Calculated properties

compound & symmetry & functional & net magnetic moment per formula unit [μB] \\
\hline
Al2S6Ta & P-31m, No. 162 & r2SCAN+D4 & 0.00 \\
Al2Fe5Ge & I4/mmm, No. 139 & r2SCAN & 0.00 \\
Ba2NbNiO6 & Fm-3m, No. 225 & r2SCAN & 1.0 \\
Ge4Ti6Zr & R-3m, No. 166 & r2SCAN & 3.46 \\